Computed values

| Compound | Symmetry | Method | Result |
|---|---|---|---|
| In2GaP2Sb | P1 | HSE06 | volume of the unit cell (Z = 1) 159.1 Å³ |
| lanthanum iron platinum silicide (LaFePtSi2) | I-4m2 | PBE | volume of the unit cell (Z = 2) 172.3 Å³ |
| Na2CdSnSe3S | P1 | PBEsol | volume of the unit cell (Z = 1) 231.8 Å³ |
| molybdenum niobium nitride (MoNb5N6) | P-6m2 | r2SCAN | volume of the unit cell 126.6 Å³; number of atoms in the cell 12 |